Computed values

Compound; Space group; Functional; Remark; Result
YHf2Au7; P4/mmm; DFT-r2SCAN; -; total magnetization 0.00 μB per formula unit
orthorhombic iron monoboride (FeB); Pnma; DFT-r2SCAN; -; net moment per formula unit 1.97 μB
FeCo6Ge3; P21/m; DFT-r2SCAN; -; magnetic moment 11.61 μB per formula unit
monoclinic GaIr2Tb2; C2/c; DFT-r2SCAN; 4f moments left out; M_tot per f.u. 0.00 μB
VOCl; Pmmn; RPBE; it relaxed far from the starting structure; total magnetization 2.00 μB per formula unit
Pd2HfGa; Fm-3m; DFT (LDA); -; total spin moment per formula unit 0.00 μB
HfCoPt2; P4/mmm; DFT-r2SCAN; other calculations of this phase find no net moment; magnetic moment 0.99 μB/formula unit
rhombohedral Cs4F6Mn; R-3c; r²SCANh; the magnetic order is undecided; magnetic moment 5.00 μB/formula unit
rhombohedral BiHf2O6Tl; R3; DFT-r2SCAN; -; magnetic moment 0.00 μB/formula unit
hexagonal yttrium indate; P63cm; DFT-HSE06; -; magnetic moment 0.00 μB/formula unit
Ca2Mn2C2N; C2/m; DFT-r2SCAN; -; total magnetization 0.00 μB per formula unit
Cu3Au-type MnNi3; -; DFT-PBEsol; -; total magnetic moment 4.50 μB per formula unit
Cr2Mn3O12Si3 garnet; -; r²SCAN+U; -; total magnetic moment 21.0 μB per formula unit
orthorhombic CoCrP2; Pmc21; v2-sregTM; other calculations of this phase find no net moment; net magnetic moment 1.09 μB/formula unit
ZrMnFe; Amm2; DFT-r2SCAN; -; total magnetic moment 2.90 μB per formula unit
monoclinic ReSe4Sn; C2/m; rVV10; another spin order may be lower; total magnetic moment 1.15 μB per formula unit
trigonal As5Cs3O9; P31m; DFT-r2SCAN; -; total magnetic moment 0.00 μB per formula unit
tetragonal B2Co5CuSc2; P4/mbm; DFT-r2SCAN; -; magnetic moment per formula unit 0.00 μB
BaInPb; P63/mmc; DFT-r2SCAN; -; total magnetization 0.00 μB per formula unit
monoclinic OSb2Se2; C2/m; vdW-DF-cx; -; magnetic moment 0.00 μB/formula unit
ZnCr5S8; I-4m2; DFT-r2SCAN; -; magnetic moment 16.00 μB per formula unit
tetragonal PrY3Zn2; P4/mmm; DFT-r2SCAN; 4f moments left out; total magnetic moment 0.00 μB per formula unit
monoclinic CoLi2MnO4; P2/c; r²SCAN+U; -; net magnetic moment 0.00 μB per formula unit
bcc sulfur(VI) fluoride; Im-3m; rev-vdW-DF2; -; total spin moment per formula unit 0.00 μB